Calculated properties

A 2D sheet of rhombohedral CaAsTe₃ (space group R-3) (3L) was studied in r2SCAN+D4, where its cleavage energy equals 0.20 J/m2.
A 2D sheet of tolbachite (CuCl₂) (space group C2/m) (2L) was studied in SevenNet-0+D3(BJ) (machine-learned potential), where its cleavage energy equals 0.21 J/m2.
Within PBE+D3(BJ), a 2D sheet of rhombohedral BiSbS₃ (space group R3m) (3L) is found to have a cleavage energy of 0.36 J/m2.
A 2D sheet of boehmite (HAlO₂) (space group Cmc2₁) (2L) was studied in PBE+D3(BJ), where its cleavage energy equals 1.11 J/m2.
Within r2SCAN+rVV10, a 2D sheet of trigonal SiSSe (space group P3m1) (5L) is found to have a cleavage energy of 0.31 J/m2.
Within PBE+D3(BJ), a 2D sheet of monoclinic TlGa₃Ge₄Te₄ (space group Cm) (2L) (remark: doubtful) is found to have a cleavage energy of 0.40 J/m2.
Within PBE+D3(BJ), a 2D sheet of tetragonal BiOI (space group P4/nmm) (1L) is found to have a cleavage energy of 0.31 J/m2.
A 2D sheet of orthorhombic VOCl (space group Pmmn) (2L) was studied in rev-vdW-DF2, where its cleavage energy equals 0.22 J/m2.
A 2D sheet of hexagonal H₂CdO₂ (1L) was studied in PBE+D3(BJ), where its cleavage energy equals 0.53 J/m2.
Within rev-vdW-DF2, a 2D sheet of monoclinic SnBiSbTe₄ (space group P2₁/m) (2L) (remark: doubtful) is found to have a cleavage energy of 0.32 J/m2.
Within PBE+D3(BJ), a 2D sheet of orthorhombic HfTi₃N₄Cl₄ (space group Cmm2) (1L) is found to have a cleavage energy of 0.27 J/m2.
Within rev-vdW-DF2, a 2D sheet of hexagonal BN (space group P-6m2) (3L) is found to have a cleavage energy of 0.38 J/m2.
Within PBE+D3(BJ), a 2D sheet of rhombohedral BiSbSeTe₂ (space group R3m) (1L) is found to have a cleavage energy of 0.47 J/m2.
Within PBE+D3(BJ), a sheet of SnSSe (space group Cm) (1 layer) is found to have a cleavage energy of 0.34 J/m2.
A 2D sheet of monoclinic HfSSe (space group C2/m) (1L) was studied in PET-OMat-S+D3(BJ) (machine-learned potential), where its cleavage energy equals 0.39 J/m2.
A sheet of β-InSe (space group P63/mmc) (1 layer) was studied in PBE+D3(BJ), where its cleavage energy equals 0.30 J/m2.
A 2D sheet of rhombohedral Bi₂SeTe₂ (space group R3m) (2L) was studied in optB88-vdW, where its cleavage energy equals 0.41 J/m2.
A 2D sheet of beta-ZrNI (1L) was studied in PBE+D3(BJ), where its cleavage energy equals 0.35 J/m2.
A sheet of alpha-TiNBr (space group Pmmn) (2 layers) was studied in DFT-LDA, where its cleavage energy equals 0.15 J/m2.
Within rev-vdW-DF2, a 2D sheet of 3R graphite (C) (2L) is found to have a cleavage energy of 0.42 J/m2.
Within rev-vdW-DF2, a 2D sheet of CdI2-type HfS₂ (3L) is found to have a cleavage energy of 0.44 J/m2.
A 2D sheet of rhombohedral CdCl₂ (space group R-3m) (1L) was studied in PBE+D3(BJ), where its cleavage energy equals 0.19 J/m2.
Within rev-vdW-DF2, a 2D sheet of trigonal Sn₂GeSe₆ (space group P-31m) (1L) is found to have a cleavage energy of 0.28 J/m2.
A 2D sheet of rhombohedral BiSbI₆ (space group R3) (1L) was studied in MACE-MPA-0+D3(BJ) (machine-learned potential), where its cleavage energy equals 0.20 J/m2.